Calculated properties

Q: What does r2SCAN meta-GGA give for amorphous SnZnWOx (Sn:Zn:W = 73:20:7) (remark: a learned potential made the glass)?
A: The ε(0) is 15.711.

Q: What does r2SCAN meta-GGA give for amorphous Al-Ba-Hf-Si-O-N (cation ratio Al:Ba:Hf:Si = 59:14:14:13, N/(N+O) = 0.48) (remark: a learned potential made the glass)?
A: The ε(0) is 12.117.

Task: estimate the r2SCAN meta-GGA result for amorphous TaHfSiOx (Ta:Hf:Si = 48:40:12) (remark: a learned potential made the glass).
Answer: ε(0) 15.041

Task: estimate the r2SCAN meta-GGA result for amorphous As–Sb–Se (25 at.% As, 14 at.% Sb and 61 at.% Se) (remark: a learned potential made the glass).
Answer: ε(0) 13.9